Computed values

| Formula | Space group | System | Theory | Remark | Result | measured |
|---|---|---|---|---|---|---|
| Ag2Nb2(P2O7)3 | No. 176 | - | r2SCAN shifted to the HSE06 gap | - | RI at 589 nm (polarization ⊥ c) 1.89; refractive index for 589 nm light polarised parallel to the c-axis 1.81 | - |
| Nb4GaGeC2 | P-6m2 | - | r2SCAN | - | compression modulus 195 GPa | - |
| Sc4Co2Pt | No. 166 | - | r2SCAN | - | calculated Eg^SOC 0.00 eV | - |
| Ca4ZrNb3N8 | No. 166 | - | r2SCAN | - | mean atomic volume 12.4 Å³ per atom | - |
| TaTi3Nb10Pd2 | Pmmm | - | PET-MAD-S 1.6 (machine-learned potential) | - | mean atomic volume 17.3 Å³ per atom | - |
| FePb2Sb | C2/m | - | r2SCAN+rVV10 | - | formation enthalpy 0.05 eV atom⁻¹ | - |
| La4BiSb2N2 | No. 12 | - | r2SCAN+rVV10 | - | interband ε2 at 0.5 eV 8.3; interband ε2 at 0.75 eV 2.6; interband ε2 at 1 eV 4.2; interband ε2 at 1.25 eV 4.4; interband ε2 at 1.5 eV 5.5; interband ε2 at 2 eV 16 | - |
| Hg5SSe4 | No. 119 | - | PBEsol | without LO-TO splitting | maximum zone-center phonon frequency (no LO-TO splitting) 230 cm⁻¹ | - |
| TiAuZnGa | No. 47 | - | vdW-DF | - | lowest zone-centre optic mode frequency (negative when imaginary) 66.36 cm⁻¹ | - |
| TiTaRuAl5 | No. 123 | neutral hydrogen interstitial, 32-atom cell | r2SCAN | - | maximum change in position of a host atom 0.105 Å | - |
| BaLaAgTe2S | No. 63 | - | r2SCAN+rVV10 | - | effective mass of electrons 0.57 mₑ | - |
| rock-salt HfC | Fm-3m | at 300 K | r2SCAN | metallic, and in good metals electrons carry most of the heat; the lattice part leaves out scattering by electrons, so may be too high | electronic thermal conductivity from the Wiedemann–Franz law at room temperature 56 W/(m·K); lattice thermal conductivity κL 72 W/(m·K); isotope-pure lattice thermal conductivity (LTC) 84 W/(m·K); lattice contribution to the thermal conductivity with 100 nm grains 35 W/(m·K); thermal diffusivity due to phonons 29 mm²/s; constant-volume heat capacity 2.51 MJ/(m³ K); heat-capacity-weighted anharmonic phonon linewidth as a percentage of frequency 0.57 | thermal conductivity = 22.15 W/(m K) (rock salt) |
| YIrP2 | No. 119 | on the lattice of YNiP2 | PBEsol | - | lowest zone-centre optic mode frequency (negative when imaginary) 135.2 cm⁻¹ | - |
| YFe2B2 | No. 2 | - | r2SCAN | - | elastic constant C45 11.0 GPa; elastic constant C46 11.1 GPa; elastic constant C56 7.5 GPa | - |
| RuSi1−xGex (x = 0.375) | No. 198 | substitutionally disordered alloy | r2SCAN | - | mixing enthalpy 11.5 meV atom⁻¹; symmetric Margules parameter W 0.098 eV per shared site; crystallographic density Dx 8.97 g/cm3; relative volume of mixing ΔV_mix/V_Vegard 0.1 % | - |
| Ag3Al5 | No. 38 | - | r2SCAN | - | average net Bader charge per Ag atom -0.80 e; average net Bader charge per Al atom 0.48 e | - |
| amorphous Sn49Zn26Al18In7 oxide | - | - | r2SCAN+rVV10 | a learned potential made the glass | mass density ρm 5.96 g/cm3 | - |
| RhCu2In | No. 123 | - | r2SCAN | - | mean atomic volume 14.2 Å³ per atom | - |
| Ag2Ga2Se3S | No. 5 | substitutional nitrogen impurity at the selenium site, site 4c at 0.24 0.24 0.27, in the growth that favours it most | r2SCAN with HSE06 band edges | - | E_form at the VBM (q = 0) 3.33 eV; E_form at the VBM (q = -1) 3.35 eV | - |
| FrLiSe | No. 129 | - | r2SCAN | - | Eg (r2SCAN, no SOC) 2.62 eV | - |
| Y3Rh9Zn3Si2 | P-62m | - | r2SCAN | - | color coordinate L* 78; CIELAB a* -1; color parameter b* 6; chroma in the CIE L*a*b* colour space 6 | - |
| In2Bi | No. 69 | - | r2SCAN+rVV10 | - | density of states at the Fermi energy 0.42 per eV per atom | - |
| Zr12AgAl3 | No. 123 | - | r2SCAN | - | G 48.6 GPa; E 126 GPa; transverse contraction ratio 0.29; crystallographic density Dx 6.33 g/cm3; B 102 GPa; AU 0.38 | - |
| K0.5Na0.5Ta0.5Sb0.5O3/La0.5Bi0.5Al0.5Ga0.5O3 heterojunction, strained to La0.5Bi0.5Al0.5Ga0.5O3 (001) | - | - | a dielectric-dependent hybrid + spin-orbit coupling | - | valence band step from the second layer to the first layer -1.029 eV; calculated band gap of the first layer 5.469 eV; calculated band gap of the second layer 4.052 eV | - |